* Cd3 Cu4 S8 W1 [I-4m2, no. 119]: DFT (r2SCAN) magnetic moment 0.00 μB per formula unit
* As1 Ba2 N1 O3 [Pnma, no. 62]: DFT (r2SCAN) net moment per formula unit 0.00 μB
* TaSbO4 [Cc]: DFT (r2SCAN) magnetic moment per formula unit 0.00 μB
* Lu1 O4 V1 [P4/nbm, no. 125]: DFT (r2SCAN) total spin moment per formula unit 0.00 μB